formula; system; functional; remark; result
amorphous La2O3; interstitial H, mean over sites; DFT-HSE06; "this method failed its lab check; a learned potential made the glass"; effective correlation energy U for charge state 0 -2.00 eV
non-crystalline WO3; oxygen self-interstitial, ⟨…⟩ over sites; DFT-HSE06; "this method failed its lab check; a learned potential made the glass"; "effective correlation energy U for charge state 0 0.58 eV; effective correlation energy U for charge state -1 -1.19 eV"
non-crystalline Si2N2O; selenium substitutional on nitrogen, ⟨…⟩ over sites; DFT-HSE06; "this method failed its lab check in oxides; a learned potential made the glass; only 1 of 6 sites gave a value"; effective correlation energy U for charge state +1 2.86 eV
non-crystalline Zr2Al2O7; carbon substitutional on oxygen, ⟨…⟩ over sites; DFT-HSE06; "this method failed its lab check; a learned potential made the glass"; "effective correlation energy U for charge state +1 0.25 eV; effective correlation energy U for charge state 0 0.43 eV; effective correlation energy U for charge state -1 -0.10 eV"